{"compound": "Ba3Tb2P4S16", "space_group": "Pbcn, No. 60", "method": "r2SCAN+D3", "conventional cell volume [Å³]": 2472, "number of formula units Z": 4}
{"compound": "Ti3Cu2AgS8", "space_group": "R-3m, No. 166", "method": "HISS+SOC", "unit cell volume (hexagonal axes) [Å³]": 772.7, "number of atoms in the cell": 42}
{"compound": "Rb2ScHfO3N", "space_group": "Pmm2, No. 25", "method": "r2SCAN+rVV10", "unit cell volume (Z = 2) [Å³]": 238.4}
{"compound": "HfCo3Al2", "space_group": "P4/mmm, No. 123", "method": "HSE06 hybrid DFT", "unit cell volume [Å³]": 75.28, "number of formula units Z": 1, "volume per atom [Å³]": 12.55}
{"compound": "NaCs4NBr2", "space_group": "R-3m", "method": "DFT (PBEsol)", "unit cell volume (hexagonal axes, 24 atoms) [Å³]": 871.6, "volume per atom [Å³]": 36.32}
{"compound": "SrCu2Sb2", "space_group": "P4/nmm, No. 129", "method": "r2SCAN meta-GGA", "volume of the unit cell (Z = 2) [Å³]": 224.7}
{"compound": "ErPdAs2", "space_group": "P4/nmm, No. 129", "method": "PET-OMat-S (machine-learned potential)", "remark": "not the ground state", "unit cell volume [Å³]": 155.2, "number of atoms in the cell": 8, "volume per atom [Å³]": 19.40}
{"compound": "TiSiC2", "space_group": "P-4m2", "method": "r2SCAN meta-GGA", "volume of the unit cell (Z = 1) [Å³]": 46.96}
{"compound": "ScGaO3", "space_group": "P6_3/mmc, No. 194", "method": "r2SCAN meta-GGA", "cell volume V [Å³]": 109.9, "number of formula units Z": 2}
{"compound": "NaBC", "space_group": "P6_3/mmc, No. 194", "method": "r2SCAN+D3(BJ)-ATM", "unit cell volume (6 atoms) [Å³]": 56.14, "volume per atom [Å³]": 9.356}
{"compound": "Ag2GaAlSe4", "space_group": "I-4, No. 82", "method": "r2SCAN+rVV10", "unit cell volume [Å³]": 390.2, "number of atoms in the cell": 16, "volume per atom [Å³]": 24.39}
{"compound": "Hf2CSb", "space_group": "R-3m, No. 166", "method": "MS1", "unit cell volume (hexagonal axes) [Å³]": 207.6, "number of atoms in the cell": 12}
{"compound": "Ba2InRuO6", "space_group": "P-3m1, No. 164", "method": "r2SCAN meta-GGA", "conventional cell volume [Å³]": 432.0, "number of atoms in the cell": 30}
{"compound": "HfGeO4", "space_group": "P-4m2, No. 115", "method": "DFT (PBE)", "volume of the unit cell [Å³]": 65.10, "number of formula units Z": 1}
{"compound": "YPdAu", "space_group": "I4mm, No. 107", "method": "r2SCAN meta-GGA", "unit cell volume [Å³]": 120.1, "number of formula units Z": 2, "volume per atom [Å³]": 20.02}
{"compound": "Au2CdBi", "space_group": "P-6m2", "method": "r2SCAN meta-GGA", "volume of the unit cell (Z = 1) [Å³]": 94.36}